Computed values

| crystal | symmetry | theory | static permittivity, as AMSET was given it | polar phonon's effective energy [meV] |
|---|---|---|---|---|
| La4Bi2O9 | P1 | phonons at Γ and the response to a field (r²SCAN) | 17.9 | 52 |